Simulation summary

Calculations on Ni$_2$CoPtSi$_2$ (P4mm) with vdW-DF2 yield a unit cell volume of 78.80 Å³ and a number of atoms in the cell of 6. Calculations on AlInPd$_2$Ba (P4/nmm) with PBEsol yield a unit cell volume (10 atoms) of 221.2 Å³. Calculations on BiSiTe$_3$ (P-31m) with r²SCAN+rVV10 yield a unit cell volume of 336.6 Å³, a number of atoms in the cell of 10 and a volume per atom of 33.66 Å³. With r²SCAN, we obtain for NaSrLaZn3O6 (P212121) a unit cell volume (Z = 4) of 636.0 Å³. Calculations on Ni$_2$Au$_2$NaP$_4$ (P-3m1) with PBEsol yield a unit cell volume of 153.0 Å³ and a number of formula units Z of 1. With LDA, we obtain for HgCd$_5$Se$_3$Te$_3$ (Cm) a unit cell volume (24 atoms) of 733.8 Å³. Calculations on BiLiRb$_2$ (Cmcm) with r²SCAN yield a unit cell volume of 664.9 Å³ and a number of formula units Z of 4. With r²SCAN+rVV10, we obtain for Mo$_3$BaTe$_3$ (P6$_3$/m) a unit cell volume (Z = 2) of 363.2 Å³. With r²SCAN, we obtain for Ga$_2$CuCa$_2$P$_3$ (P-6m2) a unit cell volume of 160.8 Å³ and a number of atoms in the cell of 8. Calculations on SrSb$_2$F$_{12}$ (C2) with r²SCAN+rVV10 yield a unit cell volume of 446.4 Å³ and a number of atoms in the cell of 30. Calculations on TcAu2Tl5 (P21/m) with r²SCAN yield a unit cell volume of 2058 Å³ and a number of formula units Z of 10. Calculations on Ag$_4$Co (P-1) with PBEsol yield a unit cell volume (Z = 1) of 77.57 Å³. Calculations on bcc lead with PBE yield a unit cell volume (2 atoms) of 65.88 Å³. Calculations on TaLi$_4$KO$_5$ (P-1) with LDA yield a unit cell volume (22 atoms) of 224.2 Å³. Calculations on PbMgRb$_2$ (Cmcm) with r²SCAN yield a unit cell volume (16 atoms) of 708.3 Å³. Calculations on CdPt$_4$NaB$_2$ (I-42m) with r²SCAN yield a unit cell volume of 298.6 Å³ and a number of atoms in the cell of 16. Calculations on CsCl-type CdSm with r²SCAN yield a unit cell volume of 54.54 Å³ and a number of formula units Z of 1. With HSE06, we obtain for CdAu$_2$SiS$_3$Te (Cm) a unit cell volume (16 atoms) of 391.6 Å³. With r²SCAN, we obtain for Zn$_2$Rh$_3$MgY$_3$ (Amm2) a unit cell volume (Z = 2) of 347.6 Å³. Calculations on Sr$_2$SiS$_4$ (Ama2) with HSE06 yield a unit cell volume (Z = 4) of 712.4 Å³. Calculations on Pt$_3$ScAgO$_8$ (R3m) with PBEsol yield a unit cell volume (hexagonal axes) of 482.3 Å³ and a number of formula units Z of 3. Calculations on C$_{12}$H$_7$FO$_3$ (P-1) with r²SCAN+rVV10 yield a unit cell volume of 427.8 Å³ and a number of atoms in the cell of 46. Calculations on CaAu2F12 (C2) with r²SCAN+rVV10 yield a unit cell volume of 419.7 Å³ and a number of formula units Z of 2. Calculations on Al$_2$Ti$_2$C (P-3m1) with r²SCAN+rVV10 yield a unit cell volume of 70.75 Å³ and a number of atoms in the cell of 5. Calculations on TiNbMnRh (P4mm) with r²SCAN yield a unit cell volume of 61.12 Å³ and a number of atoms in the cell of 4. Calculations on La$_4$Se$_3$SAt$_4$ (Cm) with HSE06+D3(BJ) yield a unit cell volume of 864.9 Å³ and a number of formula units Z of 2. With r²SCAN+rVV10, we obtain for HgSeCl (P-1) a unit cell volume (Z = 2) of 161.3 Å³. Calculations on Ga$_4$Te$_2$SeS (Pm) with SevenNet-l3i5+D3(BJ) (machine-learned potential) yield a unit cell volume of 216.6 Å³ and a number of atoms in the cell of 8. With SevenNet-0 (machine-learned potential), we obtain for PtCu3 (Pm-3m) a unit cell volume (Z = 1) of 51.42 Å³. Calculations on Bi$_5$Hg$_2$Li$_3$Na$_2$ (I4mm) with r²SCAN yield a unit cell volume of 619.7 Å³ and a number of atoms in the cell of 24. Calculations on Mg$_6$AsP$_2$Br$_3$ (R32) with AM05 yield a unit cell volume (hexagonal axes) of 918.2 Å³ and a number of formula units Z of 3. With PBE, we obtain for Fe$_3$V (Fm-3m) a unit cell volume (Z = 4) of 186.4 Å³.